First-principles data

r²SCAN gives Cu2CoSiS4 (I-42m) a S_vib at 50 K of 20.8 J/(mol K), a S_vib at 100 K of 66.4 J/(mol K), a S_vib at 200 K of 152.0 J/(mol K), a S_vib at 298 K of 217.6 J/(mol K), a S_vib at 600 K of 346.4 J/(mol K) and a S_vib at 1000 K of 446.4 J/(mol K).
r2SCAN+rVV10 predicts that SiTe2 (Ibam) has a S_vib at 50 K of 28.2 J/(mol K), a S_vib at 100 K of 56.4 J/(mol K), a S_vib at 200 K of 95.4 J/(mol K), a S_vib at 298 K of 121.8 J/(mol K), a S_vib at 600 K of 171.9 J/(mol K) and a S_vib at 1000 K of 209.7 J/(mol K).
r2SCAN+rVV10 predicts that Ba6N2Te3 (R-3c) has a S_vib at 50 K of 98 J/(mol K), a S_vib at 100 K of 224 J/(mol K), a S_vib at 200 K of 387 J/(mol K), a S_vib at 298 K of 491 J/(mol K), a S_vib at 600 K of 679 J/(mol K) and a S_vib at 1000 K of 817 J/(mol K).
r2SCAN+rVV10 gives Rb6IBr5 (C2/m) a S_vib at 50 K of 157 J/(mol K), a S_vib at 100 K of 329 J/(mol K), a S_vib at 200 K of 526 J/(mol K), a S_vib at 298 K of 643 J/(mol K), a S_vib at 600 K of 851 J/(mol K) and a S_vib at 1000 K of 1003 J/(mol K).